Simulation summary

Compound, Space group, System, Functional, Remark, Result
NaSnO5As, C2/c, -, DFT-r2SCAN, -, nearest-neighbour As–O distance 1.69 Å; nearest-neighbour Sn–O distance 1.95 Å; nearest-neighbour Na–O distance 2.24 Å
Ag2HgSnSe4, Pmn21, 119Sn Mössbauer spectrum, r2SCAN+rVV10, -, Sn Mössbauer isomer shift with respect to CaSnO3 or SnO2 1.69 mm/s; quadrupole splitting ΔE_Q of Sn -0.17 mm/s; V_zz(Sn) 1.86 ×10²¹ V/m²; (V_xx − V_yy)/V_zz at the Sn site 0.71
InP (111)B/Bi2Te2S (0001), -, -, r2SCAN+rVV10, -, separation work 0.37 J/m2; shortest nearest-neighbour distance across the interface 3.28 Å
titanium telluride (Ti3Te2), I4/mmm, -, r2SCAN+rVV10, -, bulk elastic modulus 50 GPa
Ca2MgZn4In3 intermetallic, P-4m2, -, DFT-r2SCAN, -, "ħω_p (intraband, unscreened) 5.69 eV; minimum unscreened plasma energy over polarizations 5.39 eV; lowest bulk plasmon energy 11.49 eV; absorptance averaged over the solar spectrum in the opaque limit 35 %; luminous transmittance of a 10 nm thick film 22 %; spectral width of the hyperbolic regime 0.00 eV"
Mg4NiBi2, I4/mcm, -, DFT-r2SCAN, -, computed E_g (with SOC) 0.00 eV
La3AuN3, P4/mmm, -, vdW-DF-C09, -, V/N 18.1 Å³ per atom
ζ-divanadium pentoxide, -, p-type transport, HSE06 + SOC, "The holes are so heavy that they may hop rather than move in bands, which the calculation assumes", maximum S²σ/τ at 300 K 6.6 ×10¹⁰ W/(m K² s); maximum S²σ/τ at 600 K 8.5 ×10¹⁰ W/(m K² s); maximum S²σ/τ at 900 K 11 ×10¹⁰ W/(m K² s)
baylissite (K2Mg(CO3)2·4H2O), -, conduction-band electrons, HSE06 + SOC, -, thermopower at 600 K for a doping level of 1e+18 cm⁻³ -517 μV/K; thermopower at 600 K for a doping level of 1e+19 cm⁻³ -321 μV/K; thermopower at 600 K for a doping level of 1e+20 cm⁻³ -142 μV/K
PbBiAsSe5, P-1, -, AM05, doubtful: it includes the strain energy of another functional's geometry, ΔE_f -0.20 eV/atom
zirconium tin oxide (Zr3SnO), Cmcm, -, DFT-r2SCAN, -, partial DOS of Zr 4d states at E_F per eV and Zr atom 0.79; partial DOS of Sn 5s states at E_F per eV and Sn atom 0.014; partial DOS of Sn 5p states at E_F per eV and Sn atom 0.16; partial DOS of O 2p states at E_F per eV and O atom 0.091
Sn2Cd2SbAs3, C2, -, r2SCAN+rVV10, -, elastic constant C46 0.2 GPa
magnesium tungsten molybdenum nitride (Mg2WMoN4), P-6m2, -, AM05, -, V/N 9.7 Å³ per atom
LuNiAl4 intermetallic, Cmcm, -, DFT-r2SCAN, -, mean Bader effective charge Q_B of Lu 1.47 e; mean Bader effective charge Q_B of Ni -3.79 e; mean Bader effective charge Q_B of Al 0.58 e
In2AgAsS2, I-4m2, As antisite on the S site, r2SCAN+rVV10 with HSE06 band edges, further charges may be stable, unpaired electron count at charge 0 1
thallium barium iron oxide (TlBa2FeO5), Cmc21, -, DFT-HSE06, -, maximum absolute local magnetic moment on Fe (atomic-sphere integration) 3.73 Bohr magnetons; maximum absolute local magnetic moment on O (atomic-sphere integration) 0.23 Bohr magnetons